Calculated properties

Na3Si5B3O16 [P63] was studied in r2SCAN, where its ρ equals 2.80 g/cc, its energy above the lowest-energy combination of other phases equals 26 meV atom⁻¹ and its E_coh equals 6.12 eV atom⁻¹.
Within r²SCAN+rVV10, AlBiB2S6 [P1] is found to have a ρ of 3.13 g/cc, an energy above the lowest-energy combination of other phases of 82 meV atom⁻¹ and an E_coh of 4.32 eV atom⁻¹.
Within r2SCAN, PdCo2Fe [I-4] is found to have a ρ of 9.45 g/cc, an E_coh of 4.53 eV atom⁻¹ and a Fermi-level density of states of 0.693 per eV per atom.
Within r²SCAN+rVV10, chromium(II) bromide (CrBr2) [C2/m] is found to have a ρ of 4.44 g/cc, an energy above the lowest-energy combination of other phases of -30 meV atom⁻¹ and an E_coh of 3.22 eV atom⁻¹. Experimentally, it has a density of 4.236 g/cm³ (monoclinic, 298 K) and a cohesive energy of 3.18 eV per atom (heats of formation).